Calculated properties

LaOBr on Bi2Se3 was studied in HSE06 with r²SCAN's spin-orbit shift, where its calculated band gap Eg of the top layer equals 5.54 eV.